Crystal; Space group; Theory; Result
SnCu2Au; I-4m2; DFT (LDA); "unit cell volume 120.0 Å³; number of atoms in the cell 8; volume per atom 15.00 Å³"
Ca12Hf5GeO24; P-1; DFT-r2SCAN; unit cell volume (Z = 1) 541.0 Å³
Ir3Ta2B5; Imm2; DFT-r2SCAN; "unit cell volume 219.2 Å³; number of formula units Z 2; volume per atom 10.96 Å³"
ordered CdS0.75Se0.25; Cm; DFT-r2SCAN; "unit cell volume 420.5 Å³; number of atoms in the cell 16; volume per atom 26.28 Å³"